Calculated properties

[DFT (r2SCAN)] WCrIr6 (space group P-6m2): CIELAB lightness = 82, CIE a* = -1, b* value = -2, chroma in the CIE L*a*b* colour space = 2
[DFT (r2SCAN)] LaInGe (space group Cmcm): CIELAB lightness = 81, CIE a* = -3, b* value = 0.00, chroma in the CIE L*a*b* colour space = 3